{"formula": "NiCo8S8", "sg": "Fm-3m", "xc": "DFT (r2SCAN)", "optical reflectivity R at 450 nm [%]": 61, "optical reflectivity R at 550 nm [%]": 63, "optical reflectivity R at 633 nm [%]": 56, "optical reflectivity R at 650 nm [%]": 55}
{"formula": "intermetallic Sr2Pt2Ga3Sn", "sg": "Cm, no. 8", "xc": "DFT (r2SCAN)", "optical reflectivity R at 450 nm [%]": 43, "optical reflectivity R at 550 nm [%]": 49, "optical reflectivity R at 633 nm [%]": 56, "optical reflectivity R at 650 nm [%]": 57}